{"compound": "LiIrTe2", "space_group": "P-3m1", "system": "face: (0 0 1)", "method": "PET-OMat, on slabs that it relaxed and DFT didn't", "average surface energy of the equilibrium crystal shape from slabs relaxed only with a machine-learning potential [J/m²]": 0.45, "A_hkl/A_total of the dominant {hkl} form in the Wulff construction (MLIP-only slab relaxation) [%]": 38, "Wulff shape flatness (slabs relaxed with an MLIP only)": 1.96, "equilibrium morphology elongation from slabs optimized solely with a machine-learned force field": 1, "ECS sphericity from surface slabs optimised with an ML potential alone": 0.85, "{001} area fraction of the Wulff shape (slabs relaxed by MLIP only) [%]": 30}
{"compound": "Ruddlesden-Popper Sr2TiO4", "space_group": "I4/mmm", "method": "PET-OMat, on slabs that it relaxed and DFT didn't", "average surface energy of the equilibrium crystal shape from slabs relaxed only with a machine-learning potential [J/m²]": 0.74, "A_hkl/A_total of the dominant {hkl} form in the Wulff construction (MLIP-only slab relaxation) [%]": 44, "Wulff shape flatness (slabs relaxed with an MLIP only)": 1.17, "equilibrium morphology elongation from slabs optimized solely with a machine-learned force field": 1, "ECS sphericity from surface slabs optimised with an ML potential alone": 0.86}
{"compound": "GdCuO2", "space_group": "R-3m", "method": "PET-OMat, on slabs that it relaxed and DFT didn't", "average surface energy of the equilibrium crystal shape from slabs relaxed only with a machine-learning potential [J/m²]": 0.62, "A_hkl/A_total of the dominant {hkl} form in the Wulff construction (MLIP-only slab relaxation) [%]": 92, "Wulff shape flatness (slabs relaxed with an MLIP only)": 1, "equilibrium morphology elongation from slabs optimized solely with a machine-learned force field": 1.7, "ECS sphericity from surface slabs optimised with an ML potential alone": 0.80}